With r2SCAN, we obtain for the (102) surface of ZnGa2GeP4 (space group I-42m) a surface formation energy of 0.92 J/m2.
Calculations on paralaurionite (Pb(OH)Cl) with r2SCAN+rVV10 yield a stiffness matrix element C44 of 16.2 GPa, a stiffness matrix element C55 of 16.6 GPa, a stiffness matrix element C66 of 10.2 GPa, a stiffness matrix element C15 of -6.8 GPa, a stiffness matrix element C25 of -4.5 GPa and a stiffness matrix element C35 of -1.1 GPa.